Pt2CrO6 in P21/c
functional: r2SCAN+U
modulus of rigidity: 101 GPa
E: 262 GPa

Cr2AlTlO8 in C2/m
functional: r2SCAN+rVV10
modulus of rigidity: 24 GPa
E: 60 GPa

ThCuAsO in P4/nmm
functional: r2SCAN
modulus of rigidity: 69 GPa
E: 177 GPa

SmCu2Ge2 in I4/mmm
functional: PBE
modulus of rigidity: 55 GPa
E: 140 GPa

PdMgEu in Pnma
functional: PBE
modulus of rigidity: 22 GPa
E: 58 GPa

Ba2P2Se6 in P21/c
functional: r2SCAN+rVV10
modulus of rigidity: 13 GPa
E: 34 GPa

Ir2NiTa in Cmcm
functional: r2SCAN
modulus of rigidity: 133 GPa
E: 349 GPa

Na2GeTeO6 in R3
functional: r2SCAN
modulus of rigidity: 49 GPa
E: 126 GPa